We ran HSE03 on GaCuNiSr [R3m] and found that its volume of the unit cell (hexagonal axes) is 244.5 Å³ and its number of atoms in the cell is 12.
When HgPbMg<sub>2</sub>Te<sub>4</sub> [P3m1] is calculated with r2SCAN meta-GGA, the cell volume (Z = 1) is 298.4 Å³.
We ran r2SCAN meta-GGA on AgLiNaF<sub>6</sub> [P-31c] and found that its volume of the unit cell (18 atoms) is 226.1 Å³.
We ran r²SCAN+rVV10 on CH<sub>4</sub>N<sub>5</sub>Cl [Cc] and found that its volume of the unit cell (44 atoms) is 500.3 Å³.